DFT results

With SCAN, we obtain for half-Heusler HfIrSb a unit cell volume of 242.4 Å³ and a number of atoms in the cell of 12.
With r²SCAN, we obtain for GaSn3C3N in Pm a unit cell volume (8 atoms) of 119.5 Å³ and a volume per atom of 14.94 Å³.
Calculations on Te in Pm3̄m with HSE06 yield a unit cell volume of 31.52 Å³ and a number of atoms in the cell of 1.
Calculations on CdHgSSe in Pmm2 with r²SCAN yield a unit cell volume of 110.0 Å³, a number of atoms in the cell of 4 and a volume per atom of 27.50 Å³.
With GGA-PBEsol, we obtain for Al₂Be₃Ni in P6₃/mmc a unit cell volume of 124.2 Å³ and a number of atoms in the cell of 12.
Calculations on Fe₈ScTi₃ in R3m with r²SCAN yield a unit cell volume (hexagonal axes) of 490.7 Å³ and a number of atoms in the cell of 36.
Calculations on SrMn2Ge2 in I4/mmm with r²SCAN yield a unit cell volume (Z = 2) of 202.6 Å³.
Calculations on RhNiCu2 in Fm-3m with mBEEF yield a unit cell volume (Z = 4) of 191.9 Å³.
Calculations on BiTe in Fm3̄m with GGA-PBE yield a unit cell volume of 275.3 Å³ and a number of atoms in the cell of 8.
Calculations on InLiMgO₆Te in Pna2₁ with r2SCAN+rVV10 yield a unit cell volume of 455.2 Å³ and a number of atoms in the cell of 40.
With r²SCAN, we obtain for LiO₈Sb₃ in P2₁/c a unit cell volume of 272.4 Å³ and a number of formula units Z of 2.
With PET-OMat-S (machine-learned potential), we obtain for Mo₂NiPdTi₈ in I4/mmm a unit cell volume of 379.8 Å³ and a number of formula units Z of 2.